Calculated properties

formula	symmetry	theory	remark	result
MnTaHf	No. 74	r²SCAN	-	net magnetization 0.22 μ_B/atom
RuIn₂BaO₆	No. 12	r²SCAN	-	average volume per atom 16.5 Å³/atom
CrSr₂O₄	No. 33	r2SCAN+U	Some of its fitted couplings may be false, so none of these values can be relied on	Curie temperature TC 5.1 K; mean-field transition temperature TMF 7.2 K; Curie–Weiss temperature 7.2 K; magnon energy bandwidth 3.7 meV; spin-wave stiffness coefficient 7.9 meV Å²; magnetic exchange stiffness (Aex) 0.06 pJ/m
BaAu2GaSn	I-4m2	r²SCAN	-	number of 5p electrons per barium atom in filled states 6.0; centroid of the occupied Ba 5p PDOS (EF = 0) -13.61 eV; number of 5d electrons per gold atom in filled states 9.6; centroid of the occupied Au 5d PDOS (EF = 0) -4.82 eV; number of 4s electrons per gallium atom in filled states 1.5; centroid of the occupied Ga 4s PDOS (EF = 0) -5.76 eV